{"formula": "LaWN3", "sg": "R3c", "xc": "r2SCAN", "average phonon frequency of the La atoms [1/cm]": 120, "average phonon frequency of the W atoms [1/cm]": 178, "average phonon frequency of the N atoms [1/cm]": 489}
{"formula": "alpha-Ti2Se", "xc": "r2SCAN", "average phonon frequency of the Ti atoms [1/cm]": 224, "average phonon frequency of the Se atoms [1/cm]": 192}
{"formula": "Mg2CdZn2Te5", "sg": "I-4m2", "xc": "r2SCAN+rVV10", "average phonon frequency of the Mg atoms [1/cm]": 233, "average phonon frequency of the Cd atoms [1/cm]": 99, "average phonon frequency of the Zn atoms [1/cm]": 131, "average phonon frequency of the Te atoms [1/cm]": 105}
{"formula": "LaRhSi", "sg": "P213", "xc": "r2SCAN", "average phonon frequency of the La atoms [1/cm]": 87, "average phonon frequency of the Rh atoms [1/cm]": 136, "average phonon frequency of the Si atoms [1/cm]": 297}
{"formula": "SrRu2O6", "sg": "P-31m", "xc": "r2SCAN", "average phonon frequency of the Sr atoms [1/cm]": 121, "average phonon frequency of the Ru atoms [1/cm]": 253, "average phonon frequency of the O atoms [1/cm]": 434}
{"formula": "Rb2AgTaS4", "sg": "Fddd", "xc": "r2SCAN+rVV10", "average phonon frequency of the Rb atoms [1/cm]": 67, "average phonon frequency of the Ag atoms [1/cm]": 83, "average phonon frequency of the Ta atoms [1/cm]": 152, "average phonon frequency of the S atoms [1/cm]": 235}
{"formula": "ordered Mg0.5Cd0.5GeAs2", "sg": "I-4", "xc": "r2SCAN+rVV10", "average phonon frequency of the Mg atoms [1/cm]": 247, "average phonon frequency of the Cd atoms [1/cm]": 101, "average phonon frequency of the Ge atoms [1/cm]": 188, "average phonon frequency of the As atoms [1/cm]": 171}
{"formula": "SbBO3", "sg": "P21/c", "xc": "r2SCAN+rVV10", "average phonon frequency of the Sb atoms [1/cm]": 160, "average phonon frequency of the B atoms [1/cm]": 886, "average phonon frequency of the O atoms [1/cm]": 478}